BiIn₅Pd₂Ni₂ (No. 156) / r²SCAN+rVV10 / unit cell volume (Z = 1) 193.6 Å³
SnGe₄Si (No. 8) / r2SCAN / unit cell volume 289.9 Å³ / number of atoms in the cell 12
B2 AlCo / PBEsol / unit cell volume 22.49 Å³ / number of formula units Z 1
cubic ZrBaO₃ / PET-OMat-S (machine-learned potential) / unit cell volume (5 atoms) 75.94 Å³
Pb₂CaTe₃ (No. 139) / MS2 / unit cell volume (12 atoms) 398.1 Å³
Y2Te3 (C2/m) / r²SCAN+D4 / unit cell volume 1415 Å³ / number of atoms in the cell 40
Bi₂Au₇AgIn₄Sb₂ (No. 8) / r2SCAN / unit cell volume (32 atoms) 720.2 Å³
ordered GaSe₀.₅S₀.₅ (No. 160) / PET-OMAD-S+D3(BJ) (machine-learned potential) / unit cell volume (hexagonal axes, 12 atoms) 258.1 Å³ / volume per atom 21.51 Å³
TiZr₂N (No. 194) / r²SCAN+D3(BJ) / unit cell volume 132.4 Å³ / number of formula units Z 2
TcB6O12 (P-1) / r²SCAN+rVV10 / unit cell volume 191.0 Å³ / number of formula units Z 1 / volume per atom 10.05 Å³
Ni₅O₈ (No. 12) / r²SCAN+U / unit cell volume 801.8 Å³ / number of formula units Z 6 / volume per atom 10.28 Å³
Ag₂SiS₃ (No. 14) / PBEsol / unit cell volume 492.0 Å³ / number of formula units Z 4
BiGa₅ (No. 166) / PBE / unit cell volume (hexagonal axes, 18 atoms) 416.6 Å³
Ti₄InN₅ (No. 164) / r2SCAN / unit cell volume 900.8 Å³ / number of formula units Z 8
NaCl-type GaN / GFN1-xTB (tight binding) / unit cell volume (Z = 4) 88.32 Å³ / volume per atom 11.04 Å³
Bi₄O₄Se₃ (No. 38) / r²SCAN+rVV10 / unit cell volume 429.9 Å³ / number of atoms in the cell 22 / volume per atom 19.54 Å³
NaBC (No. 194) / r2SCAN / unit cell volume (Z = 2) 56.72 Å³ / volume per atom 9.454 Å³
BaSiF6 (Fm-3m) / N12 / unit cell volume (32 atoms) 613.4 Å³
Sn₂ScCsO₆ (No. 71) / r²SCAN+rVV10 / unit cell volume (Z = 4) 656.8 Å³
Mo₂I (No. 164) / r2SCAN / unit cell volume 57.48 Å³ / number of atoms in the cell 3 / volume per atom 19.16 Å³
Ga₅AsTe₄ (No. 160) / HSE06+D3 / unit cell volume (hexagonal axes) 820.2 Å³ / number of formula units Z 3
ordered Cd₀.₂₅Zn₀.₇₅Se₀.₇₅Te₀.₂₅ (No. 25) / LDA / unit cell volume 196.2 Å³ / number of atoms in the cell 8 / volume per atom 24.53 Å³
CoAuP (P4/nmm) / HISS+SOC / unit cell volume 81.53 Å³ / number of atoms in the cell 6 / volume per atom 13.59 Å³
Ge₆Se₅Te (No. 12) / BLYP / unit cell volume (Z = 2) 627.4 Å³ / volume per atom 26.14 Å³